Computed values

[r2SCAN meta-GGA] MoGa12Al6 [R-3]: Im ε_inter at ħω = 3 eV = 23, Im ε_inter at ħω = 5 eV = 5.3
[r2SCAN meta-GGA] Zr2IrSi [No. 38]: Im ε_inter at ħω = 0.5 eV = 57, Im ε_inter at ħω = 0.75 eV = 36, Im ε_inter at ħω = 1 eV = 32, Im ε_inter at ħω = 1.25 eV = 30, Im ε_inter at ħω = 1.5 eV = 38, Im ε_inter at ħω = 2 eV = 28
[r2SCAN+rVV10] Ba2InGa2Sb4 [No. 12]: Im ε_inter at ħω = 0.5 eV = 30, Im ε_inter at ħω = 0.75 eV = 23, Im ε_inter at ħω = 1 eV = 18, Im ε_inter at ħω = 1.25 eV = 16, Im ε_inter at ħω = 1.5 eV = 18, Im ε_inter at ħω = 2 eV = 17
[r2SCAN meta-GGA] Zr4MoZn3 [No. 123]: Im ε_inter at ħω = 3 eV = 19, Im ε_inter at ħω = 5 eV = 8.1
[r2SCAN meta-GGA] BaCu3As2 [No. 12]: Im ε_inter at ħω = 3 eV = 11, Im ε_inter at ħω = 5 eV = 7.9
[r2SCAN meta-GGA] Sc4RhAl3 [P4/mmm]: Im ε_inter at ħω = 3 eV = 13, Im ε_inter at ħω = 5 eV = 7.5
[r2SCAN meta-GGA] RhH [Fm-3m]: Im ε_inter at ħω = 0.5 eV = 43, Im ε_inter at ħω = 0.75 eV = 34, Im ε_inter at ħω = 1 eV = 29, Im ε_inter at ħω = 1.25 eV = 24, Im ε_inter at ħω = 1.5 eV = 22, Im ε_inter at ħω = 2 eV = 18
[r2SCAN meta-GGA] plutonium [No. 194]: Im ε_inter at ħω = 0.5 eV = 147, Im ε_inter at ħω = 0.75 eV = 95, Im ε_inter at ħω = 1 eV = 82, Im ε_inter at ħω = 1.25 eV = 62, Im ε_inter at ħω = 1.5 eV = 48, Im ε_inter at ħω = 2 eV = 30
[r2SCAN meta-GGA] osmium diboride [No. 194]: Im ε_inter at ħω = 0.5 eV = 41, Im ε_inter at ħω = 0.75 eV = 34, Im ε_inter at ħω = 1 eV = 19, Im ε_inter at ħω = 1.25 eV = 19, Im ε_inter at ħω = 1.5 eV = 17, Im ε_inter at ħω = 2 eV = 15
[r2SCAN meta-GGA] Mg4GaSn2 [I4/mmm]: Im ε_inter at ħω = 3 eV = 17, Im ε_inter at ħω = 5 eV = 2.6
[r2SCAN meta-GGA] CeCoGe [No. 129]: Im ε_inter at ħω = 0.5 eV = 29, Im ε_inter at ħω = 0.75 eV = 32, Im ε_inter at ħω = 1 eV = 31, Im ε_inter at ħω = 1.25 eV = 26, Im ε_inter at ħω = 1.5 eV = 21, Im ε_inter at ħω = 2 eV = 16
[r2SCAN meta-GGA] Hf3TaC2As2 [No. 156]: Im ε_inter at ħω = 0.5 eV = 42, Im ε_inter at ħω = 0.75 eV = 23, Im ε_inter at ħω = 1 eV = 20, Im ε_inter at ħω = 1.25 eV = 22, Im ε_inter at ħω = 1.5 eV = 21, Im ε_inter at ħω = 2 eV = 17
[r2SCAN meta-GGA] Sc2MgIr4In [No. 123]: Im ε_inter at ħω = 0.5 eV = 16, Im ε_inter at ħω = 0.75 eV = 8.7, Im ε_inter at ħω = 1 eV = 19, Im ε_inter at ħω = 1.25 eV = 37, Im ε_inter at ħω = 1.5 eV = 34, Im ε_inter at ħω = 2 eV = 18
[r2SCAN meta-GGA] La3Mg2Ga9 [No. 71]: Im ε_inter at ħω = 0.5 eV = 98, Im ε_inter at ħω = 0.75 eV = 56, Im ε_inter at ħω = 1 eV = 43, Im ε_inter at ħω = 1.25 eV = 38, Im ε_inter at ħω = 1.5 eV = 33, Im ε_inter at ħω = 2 eV = 28
[r2SCAN meta-GGA] Zr8C5 [No. 166]: Im ε_inter at ħω = 3 eV = 11, Im ε_inter at ħω = 5 eV = 9.3
[r2SCAN meta-GGA] Ni3PdAl4 [No. 123]: Im ε_inter at ħω = 3 eV = 14, Im ε_inter at ħω = 5 eV = 7.9